Within r2SCAN+rVV10, melt-quenched amorphous SiKTiOx (Si:K:Ti = 81:13:6) (remark: a learned potential made the glass) is found to have a mass density of 2.316 g/cm^3, a Young's modulus of 57.359 GPa, an average cation coordination number of 4.467, a mean bond length of 1.923 Å and a formation energy of -2.958 eV/atom.
Ca20Si8O33(CO3)3 (P1) was studied in r²SCAN, where its ρ equals 2.96 g/cm^3, its decomposition energy ΔEd (compound minus competing phases) equals 62 meV/atom and its cohesive energy (E_coh) equals 6.11 eV/atom.
melt-quenched amorphous Sn–Ge–Se (10 at.% Sn, 18 at.% Ge and 72 at.% Se) was studied in r2SCAN+rVV10 (remark: a learned potential made the glass), where its mass density equals 4.365 g/cm^3, its Young's modulus equals 15.082 GPa, its CN_avg equals 2.577, its mean bond length equals 2.437 Å and its formation energy equals -0.191 eV/atom.
Within r2SCAN+rVV10, Nb4Fe7Si (P-3m1) is found to have a ρ of 8.16 g/cm^3, a decomposition energy ΔEd (compound minus competing phases) of 1 meV/atom, a cohesive energy (E_coh) of 5.73 eV/atom and a density of states at the Fermi level of 0.91 per eV per atom.
Within r²SCAN, KCuTiS3 (Cmcm) is found to have a ρ of 3.40 g/cm^3, a decomposition energy ΔEd (compound minus competing phases) of 17 meV/atom and a cohesive energy (E_coh) of 4.34 eV/atom.
Ni2V4O9 (Cc) was studied in r2SCAN+U+rVV10, where its ρ equals 5.26 g/cm^3 and its decomposition energy ΔEd (compound minus competing phases) equals 25 meV/atom.
melt-quenched amorphous Si0.6Al0.4Ox was studied in r2SCAN+rVV10 (remark: a learned potential made the glass), where its mass density equals 2.42 g/cm^3.
Sr2FeWO6 (P-1) was studied in r2SCAN+U, where its ρ equals 6.71 g/cm^3.